First-principles data

Er2HfS5 in Pnma / HSE06 (remark: without spin-orbit coupling) / hole Fermi surface complexity factor (HSE06): 1.0 / smallest principal hole effective mass (HSE06): 0.58 mₑ / largest eigenvalue of the HSE06 hole effective mass tensor: 0.89 mₑ / minimum vertical separation between the two highest valence bands near the VBM (HSE06): 0.09 eV / assured hole complexity factor calculated with the HSE06 hybrid functional: 1.0 / assured HSE06 hole DOS effective mass: 0.71 mₑ
zinc-blende cadmium telluride / HSE06 / hole Fermi surface complexity factor (HSE06): 1.9 / smallest principal hole effective mass (HSE06): 0.52 mₑ / largest eigenvalue of the HSE06 hole effective mass tensor: 0.52 mₑ / minimum vertical separation between the two highest valence bands near the VBM (HSE06): 0.00 eV / assured hole complexity factor calculated with the HSE06 hybrid functional: 1.9 / assured HSE06 hole DOS effective mass: 0.79 mₑ